We ran self-consistent phonons (a learned potential corrected by r2SCAN+U+rVV10, on DFT's structure as the potential relaxed it when warm) on Cu9Si12CO32F6 (P-1) (temperature: 300) and found that its vibrational entropy at 300 K by SCPH in a potential corrected to r2SCAN+U is 972 J/(mol K) and its anharmonicity σ, without zero-point motion, at 300 K by SCPH in a potential corrected to r2SCAN+U is 0.23.